Computed values

r2SCAN gives Ba3Y4O9 in No. 155 an electron DOS effective mass of 1.0 m0, a conduction-band effective DOS at room temperature of 2.5e+19 cm^-3, an E_CB2 − E_CB1 of 0.89 eV, a hole eff. mass of 4.7 m0, a valence-band density-of-states effective mass of 4.3 m0 and a valence band effective density of states N_v at room temperature of 2.3e+20 cm^-3.

r2SCAN with spin–orbit coupling gives La2Mn3RhP4 in No. 115 a magnetocrystalline anisotropy constant of -0.91 MJ/m³, a magnetic anisotropy ΔE of -0.35 meV per magnetic atom and a spin magnetization μ₀M of 0.24 T.

PBEsol predicts that In3Ga3P5As in P3m1 has a lowest zone-centre optic mode frequency (negative when imaginary) of 33.09 1/cm, an average lattice thermal conductivity at room temperature of 16.86 W/m·K, a basal-plane (⊥ c) lattice thermal conductivity at room temperature of 19.69 W/m·K and an isotropic average of the lattice thermal conductivity tensor at room temperature in the absence of isotopic disorder of 17.09 W/m·K.

r2SCAN gives Y2ScZnO in No. 123 an incompressibility of 91 GPa.

HSE06 gives LaTaAs2 in No. 166 a computed energy gap of 0.00 eV.

r2SCAN+rVV10 with HSE06 band edges predicts that interstitial S in Li3TlTiS4 in P-43m (in the growth that favours it most) has a formation energy in the +2 charge state with the Fermi level at the valence band maximum of -0.81 eV, a formation energy in the +1 charge state with the Fermi level at the valence band maximum of -0.26 eV, a formation energy in the 0 charge state with the Fermi level at the valence band maximum of 0.34 eV, a formation energy in the -1 charge state with the Fermi level at the valence band maximum of 3.63 eV and a formation energy in the -2 charge state with the Fermi level at the valence band maximum of 6.03 eV.

r2SCAN gives MgHfZnSn in No. 47 an ω_p of 5.42 eV, a r.m.s. Fermi speed of 7.89 ×10⁵ m/s, a ρ_0λ product of 14.2 ×10⁻¹⁶ Ω m², a minimum plasma frequency of 5.02 eV, a largest principal value of ω_p of 5.71 eV and a product of bulk resistivity and mean free path (ρ_0λ) along the optimal axis of 13.2 ×10⁻¹⁶ Ω m².

r2SCAN predicts that Zr4VZn3 in P4/mmm has an average Zr Bader charge of 1.02 e, an average V Bader charge of -0.68 e and an average Zn Bader charge of -1.13 e.

r2SCAN gives the 151Eu Mössbauer spectrum of Eu2Co2O2SeS in P3m1 a site-averaged isomer shift δ_IS (rel. to EuF3) of -8.0 mm/s.

r2SCAN gives CuMg3O4 in No. 221 an avg. spin mag. moment per Cu (own + induced) of 0.60 μ_B.

MACE-MPA-0 (machine-learned potential) predicts that Zr2Rh4NiPd in No. 65 has a mean atomic volume of 15.5 A^3/atom.

r2SCAN gives Rb3Mg2H7 in I4/mmm a splitting of the top two valence bands of 0.16 eV.

HSE06 with spin–orbit coupling gives electrons in Sr2TeS in No. 166 a thermoelectric power at 600 K and a carrier density of 1e+18 cm⁻³ of -576 uV/K, a thermoelectric power at 600 K and a carrier density of 1e+19 cm⁻³ of -379 uV/K, a thermoelectric power at 600 K and a carrier density of 1e+20 cm⁻³ of -191 uV/K and a thermoelectric power at 600 K and a carrier density of 1e+21 cm⁻³ of -58 uV/K.

r2SCAN gives the V 2p core level of V3Se4 in No. 12 (reference: vanadium, in space group 229) a binding energy with respect to E_F of 512.63 eV, a shift in binding energy of 0.53 eV, a core-level shift in the initial-state approximation of 0.19 eV and a screening contribution to the core-level shift of 0.35 eV.

r2SCAN predicts that the (105) surface of PaV2Si2C in I4/mmm has a WF of 3.90 eV.

HSE06 predicts that gallium on the tantalum site in Ta2O5 glass (remark: this method failed its lab check; a learned potential made the glass) has a SD of the (0/-1) level above E_V over sites of 0.27 eV, a SD of the (-1/-2) level above E_V over sites of 0.20 eV and a SD of the (0/-2) level above E_V over sites of 0.19 eV.